Calculated properties

Calculations on GaAsO₄ in P2₁/c (on the lattice of ScAsO4) with DFT (r2SCAN) yield a directionally averaged hole effective mass (harmonic mean) of 1.593 m₀, a Hill-averaged shear modulus G_H of 102.0 GPa, a modulus of elasticity (Hill average) of 246.5 GPa, a Poisson's ratio (Hill) of 0.209 and a longitudinal sound speed in the polycrystalline material of 7.070 km/s.
Calculations on ScMoN₃ in Pmc2₁ with DFT (r2SCAN) yield a directionally averaged hole effective mass (harmonic mean) of 1.124 m₀.
With r2SCAN+D4, we obtain for C₆H₈P₂ in P2₁/c a directionally averaged hole effective mass (harmonic mean) of 0.674 m₀.
Calculations on W₄SeTe₇ in Pm (+2.4% uniaxial strain along [100]) with rev-vdW-DF2 yield a directionally averaged hole effective mass (harmonic mean) of 1.293 m₀, an energy difference ΔE with respect to the unstrained lattice of 5.543 meV per atom and a uniaxial stress (+ tensile, − compressive) of 2.953 GPa.
With DFT-PBEsol, we obtain for Ba₂MnP₂O₈ in C2/m (+1.6% biaxial strain in the (001) plane, other dimensions held) (remark: doubtful) a directionally averaged hole effective mass (harmonic mean) of 1.855 m₀.
Calculations on NaSbO₃ in Cmcm (+2% uniaxial strain along [010]) with DFT-PBEsol (remark: doubtful) yield a directionally averaged hole effective mass (harmonic mean) of 1.496 m₀.
Calculations on NaLuCo₄O₈ in F4̄3m with DFT-PBEsol (remark: doubtful) yield a directionally averaged hole effective mass (harmonic mean) of 5.235 m₀.
With DFT-PBEsol, we obtain for ilmenite-type LiNbO₃ in R3̄ (+0.75% uniaxial strain along [1-100]) (remark: doubtful) a directionally averaged hole effective mass (harmonic mean) of 1.713 m₀.